According to DFT (r2SCAN), Fe2Ni2Ir (P4/nmm) has a conventional cell volume (20 atoms) of 241.2 Å³.

At the DFT (r2SCAN) level, CaMg2Pd (Cmcm) shows a conventional cell volume (16 atoms) of 369.1 Å³.

According to DFT (PBEsol), CaPdAgSi2 (I-4m2) has a conventional cell volume (10 atoms) of 177.3 Å³.

According to PET-OMat-S+D3(BJ) (machine-learned potential), sulfur dioxide (SO2) (Pmc21) has a conventional cell volume of 170.4 Å³ and a number of atoms in the cell of 12.

At the WC level, ordered K2NaP0.5Sb0.5 (P-6m2) shows a conventional cell volume of 266.8 Å³ and a number of atoms in the cell of 8.

According to DFT (r2SCAN), Ba3O2Te (Immm) has a conventional cell volume (12 atoms) of 346.0 Å³.

At the DFT (LDA) level, SiTeBr2 (C2/m) shows a conventional cell volume (16 atoms) of 424.0 Å³.

According to DFT (r2SCAN), ZrNbSiN (R3m) has a conventional cell volume (hexagonal axes) of 177.1 Å³ and a number of atoms in the cell of 12.

According to DFT (r2SCAN), Sc2Ni2BiSb (Pm) has a conventional cell volume (Z = 4) of 463.7 Å³.

At the DFT (r2SCAN) level, YAg4SnSb2Te8 (C2/m) shows a conventional cell volume of 912.6 Å³ and a number of formula units Z of 2.

According to DFT (r2SCAN), CrB-type yttrium monosilicide has a conventional cell volume (Z = 4) of 173.8 Å³ and a volume per atom of 21.73 Å³.

At the DFT (PBEsol) level, ordered CaAl2Sn0.5Ge0.5 (Cmmm) shows a conventional cell volume of 327.0 Å³ and a number of atoms in the cell of 16.